Computed values

Ru2ScSb (Fm-3m)
functional: r²SCAN
shear modulus of elasticity: 115 GPa
modulus of elasticity in tension: 289 GPa
Poisson's ratio: 0.26
ρ: 9.59 g/cm³
bulk modulus B: 198 GPa
universal elastic anisotropy index: 0.01

Rh3V2 (Immm)
functional: r²SCAN
nearest-neighbour V–Rh distance: 2.55 Å

Y2RhCuGa4 (Amm2)
functional: r²SCAN
remark: metallic, and in good metals electrons carry most of the heat
bulk-to-shear modulus ratio: 1.90
longitudinal sound velocity v_L: 4.91 km s⁻¹
transverse sound velocity: 2.73 km s⁻¹
mean sound velocity v_m: 3.04 km s⁻¹
θ_D: 346 K
glass limit of κ_lat: 0.85 W/m-K

ReLiKF6 (P-31c)
functional: r²SCAN
total magnetic moment per atom: 0.3 μ_B/atom

Sn8Au2Pt (C2/m)
functional: r²SCAN
intraband plasma frequency: 5.41 eV
Fermi-surface rms average of v_F: 8.47 ×10⁵ m/s
product of electrical resistivity ρ and carrier mean free path λ: 15.2 ×10⁻¹⁶ Ω m²
ω_p,min: 4.82 eV
maximum plasma energy ħω_p: 6.01 eV
figure of merit ρλ along the optimal transport axis: 12.3 ×10⁻¹⁶ Ω m²

Pt2PdS3 (P4_2/mmc)
functional: r²SCAN
ρ: 8.76 g/cm³
decomposition energy (negative if stable): 2 meV per atom
energy of cohesion: 4.57 eV atom⁻¹

monoclinic Cu2GeS3(010) with a pyrochlore Lu2Sn2O7(110) overlayer
functional: r2SCAN+rVV10
interface separation energy: 1.00 J/m2
closest atomic contact across the interface: 1.82 Å
interface dipole: -0.58 eV

SrMg3PbN4 (Cm), +3% uniaxial strain along [001]
functional: CAM-B3LYP
calculated minimum direct band gap: 4.402 eV

MnBiTeO6 (P2_1/c)
functional: HSE06
calculated band gap: 2.9 eV

SnGa3Ti12 (Pmmm)
functional: r²SCAN
enthalpy of formation: -0.3 eV atom⁻¹

AlMg5Ca5KSi12O36 (C2), (1 1 0) facet
functional: r²SCAN
surface energy σ: 1.1 J/m2

cubic SnF3(110) with a tetragonal NbRu(101) overlayer
functional: r2SCAN+rVV10
remark: this method failed a lab check: work of separation
interface separation energy: 2.16 J/m2

Zr3O3N2 (Cmcm), N vacancy
functional: r2SCAN with HSE06 band edges
luminescence band width at 300 K for capture of a hole by the defect with charge +1: 0.55 eV

LiTa2 (P2_1/m)
functional: r²SCAN
remark: without LO-TO splitting
highest-frequency Γ mode without LO–TO splitting: 385 cm-1

CoCrTi (Imma)
functional: r²SCAN
small-sphere absorption in water over the 400–700 nm range: 9.7 μm²/μm³
small-sphere absorption in water over the 700–1350 nm range: 3.4 μm²/μm³

Cu2SiO3 (Pmmn)
functional: r²SCAN
ρ: 5.37 g/cm³
decomposition energy (negative if stable): 265 meV per atom
energy of cohesion: 5.00 eV atom⁻¹
density of states at the Fermi energy: 0.12 per eV per atom

Ba3Te2S (P-3m1)
functional: r2SCAN+rVV10
average Bader charge of Ba: 1.43 e
average Bader charge of Te: -1.40 e
average Bader charge of S: -1.48 e

kotulskite (PdTe) (P6_3/mmc), uniaxial strain ∥ [0001]: -2.25%, transverse dimensions constant
functional: PET-OMat-S (machine-learned potential)
lowest zone-center optical phonon frequency (negative if imaginary): 68.46 cm-1

V4CoNiO12 (P1)
functional: r2SCAN+U
C11: 122 GPa
C12: 47.8 GPa
C13: 47.1 GPa
C22: 117 GPa
C23: 33.4 GPa
C33: 116 GPa

Pu3AgNa4S8 (R-3m)
functional: r²SCAN
mean atomic volume: 23 Å3/atom

GaCuAu4 (Cmmm)
functional: HSE06
remark: doubtful: it relaxed to a cell whose proportions differ from the given one's by over 8%
lowest zone-center optical phonon frequency (negative if imaginary): 49.11 cm-1

orthorhombic Ni3B(010) with a fcc Cu(111) overlayer
functional: r2SCAN+rVV10
interface separation energy: 4.20 J/m2
closest atomic contact across the interface: 2.36 Å
junction contact potential: 0.0828 eV

Y6As5F (C2/m)
functional: r²SCAN
enthalpy of formation: -1.9 eV atom⁻¹

AgCuSr2P2 (P-6m2)
functional: r²SCAN
compression modulus: 66 GPa